r2SCAN+U gives LiCaCrF6 (space group P-31c) an electron effective mass of 24.00 m_e.

r2SCAN+rVV10 gives NpGaCsBr6 (space group P312, #149) a sizes of spin moments (with spin-orbit coupling, Np) of 2.85 μB and a net spin moment (with spin-orbit coupling) of 2.88 μB per formula unit.

r2SCAN+U gives WScCa2O6 (space group P21/c, #14) an electrons per atom (filled shells, Sc 3d) of 1.2, a band centre from the valence band top (filled shells, Sc 3d) of -4.92 eV, an electrons per atom (filled shells, W 5d) of 3.2, a band centre from the valence band top (filled shells, W 5d) of -5.60 eV, an electrons per atom (filled shells, O 2p) of 5.1 and a band centre from the valence band top (filled shells, O 2p) of -4.43 eV.

r2SCAN+rVV10 predicts that the WO3(−101)/Ni(111) interface (remark: this method failed a lab check: a work of adhesion's change between two substrates) has a work of separation of 0.960 J/m², a work of adhesion (at most twice the metal's surface energy) of 0.962 J/m² and a contact angle of 128 degrees.

DFT-PBEsol gives CrIr3 (space group Pm-3m) (+2.25% shear strain between [110] and [001]) a magnetic moment of 0.28 μB/atom.

DFT (r2SCAN) predicts that AgPtPd2Ba6 (space group R3, #146) has a mean Bader charge (Ba) of 1.04 e, a mean Bader charge (Pd) of -1.60 e, a mean Bader charge (Pt) of -1.76 e and a mean Bader charge (Ag) of -1.27 e.

DFT (r2SCAN) gives Pt4PdMgSb (space group P4/mmm, #123) a plasma energy of 4.8 eV, a root mean square Fermi speed of 0.69 ×10⁶ m/s, a coupling weighted logarithmic mean phonon energy of 11 meV, a coupling weighted root mean square phonon energy of 14 meV, a lambda times mean square phonon energy of 37 meV² and a phonon energy below which half of lambda lies of 11 meV.

DFT-PBEsol gives SrTiIrAl (space group F-43m) (remark: doubtful: the gap is so narrow that the bands may be inverted) an electron effective mass of 0.29 m_e.

DFT (r2SCAN) predicts that AgSeS (space group P2/m) has a reflectance (450 nm) of 15 %, a reflectance (550 nm) of 11 %, a reflectance (633 nm) of 22 % and a reflectance (650 nm) of 29 %.

DFT (r2SCAN) gives Al9ZnSc2 (space group P4/mmm, #123) a reflectance (450 nm) of 69 %, a reflectance (550 nm) of 71 %, a reflectance (633 nm) of 72 % and a reflectance (650 nm) of 71 %.

TASK gives SiPN3 (space group P21) a calculated excess of the least direct gap over the band gap in TASK of 0.10 eV.

DFT (r2SCAN) predicts that Cu3Pt4Ni2 (space group C2/m, #12) has a mean Bader basin volume (Ni) of 10.2 Å³, a mean Bader basin volume (Pt) of 16.7 Å³ and a mean Bader basin volume (Cu) of 10.3 Å³.

r2SCAN+rVV10 predicts that Sn3Se5 (space group P21/m, #11) has a magnetic moment of 0.00 μB/atom.

DFT (r2SCAN) predicts that YPdPt4Al2 (space group I4/mmm) has a formation energy of -1.14 eV/atom.

DFT (r2SCAN) predicts that Y3Ga2Ge2 (space group Immm) has a density of 5.93 g/cm³, an energy above competing phases of 14 meV/atom, a cohesive energy of 4.56 eV/atom and a states at Fermi level of 0.55 per eV per atom.

r2SCAN+rVV10 predicts that GaSe(0001) [P-6m2] covered by tetragonal SnO2(100) has a work of separation of 0.341 J/m², a shortest distance across of 3.09 Å and an interface dipole of 0.889 eV.

r2SCAN+U predicts that CrGaO3 (space group C2/c, #15) (calculated at 300 K) has a cubic forces at classical thermal displacements percent of harmonic of 15, a four phonon percent of heat carrying phonons scattering of 3 and a tunnelling percent of conductivity of 1.

r2SCAN+rVV10 gives BaCaMnTe3 (space group Pnma) an energy above hull of 71 meV/atom, a cohesive energy of 4.04 eV/atom, a density of 5.11 g/cm³ and a formation energy with spin-orbit coupling of -1.466 eV/atom.

DFT (r2SCAN) gives palladium diantimonide (1 1 1) (space group Pa-3, #205) (outermost layer a half layer of Sb, subsurface Sb) a work function of 4.52 eV.

HSEsol gives SnOs2Ti (space group Fm-3m, #225) a lowest optical phonon at the zone centre (negative if imaginary) of 189.8 cm⁻¹.

r2SCAN + SOC gives Sn2VNb4 (space group R-3m, #166) a spin magnetisation of 0.12 T.

DFT (r2SCAN) gives a freestanding sheet of MnCaCl6 an ionization potential of 8.15 eV.

r2SCAN+U predicts that Ti2FeMnO6 (space group P1, #1) (calculated at 300 K) has a lattice thermal conductivity (a) of 7.5 W/(m K), a lattice thermal conductivity (b) of 7.6 W/(m K) and a lattice thermal conductivity (c) of 7.2 W/(m K).

DFT (r2SCAN) gives Ti2AlC (space group R-3m) a vibrational free energy (50 K) of 64 meV/atom, a vibrational free energy (100 K) of 63 meV/atom, a vibrational free energy (200 K) of 56 meV/atom, a vibrational free energy (298 K) of 40 meV/atom, a vibrational free energy (600 K) of -44 meV/atom and a vibrational free energy (1000 K) of -211 meV/atom.

r2SCAN+rVV10 gives the Nb2O5(110)/Bi(0001) interface (remark: this method failed a lab check: a work of adhesion's change between two substrates) a work of separation of 0.37 J/m², a work of adhesion (at most twice the metal's surface energy) of 0.37 J/m² and a contact angle of 79 degrees.

r2SCAN+DMFT at 600 K with a fixed double counting gives AlFe4NbTa2 (space group P4/mmm, #123) (double counting: fixed, bands: r2scan, kelvin: 600) a magnetic ions' share of the states at the poorer edge of the gap by DMFT, taken as 0 if there is no gap or a wide band sets it of 0.00 %.

r2SCAN+rVV10 with HSE06 band edges gives interstitial Ge in GeO (space group Pca21) (in the growth that favours it most) a formation energy with Fermi level at valence band top (charge +3) of 2.18 eV, a formation energy with Fermi level at valence band top (charge +2) of 1.49 eV, a formation energy with Fermi level at valence band top (charge +1) of 2.38 eV, a formation energy with Fermi level at valence band top (charge 0) of 2.81 eV, a formation energy with Fermi level at valence band top (charge -1) of 4.60 eV and a formation energy with Fermi level at valence band top (charge -2) of 6.57 eV.

BEEF-vdW gives Rh2CoTa (space group P4/mmm, #123) a volume of 14.1 Å³/atom.

r2SCAN+U predicts that Cu3PbRb4F12 (space group Im-3m, #229) has a field gradient's asymmetry (Cu) of 0.00, a quadrupole coupling size (Cu) of 153 MHz and a highest NQR line (Cu) of 76.7 MHz.

r2SCAN+U+rVV10 predicts that VPuBr6 (space group C2/m, #12) has a site moments (Pu) of 4.37 μB and a site moments (V) of 2.31 μB.

DFT (r2SCAN) predicts that Y4Cu7O16 (space group P-1) has an effective density of valence states at 300 K of 2.2e+20 per cm³, a distance to the next valence band of its spin of 0.19 eV and a distance to the valence top of the other spin of 0.08 eV.

r2SCAN+rVV10 gives CdHg8PbTl2Rb4S16 (space group F222, #22) a density of 5.88 g/cm³, an energy above competing phases of 41 meV/atom and a cohesive energy of 2.64 eV/atom.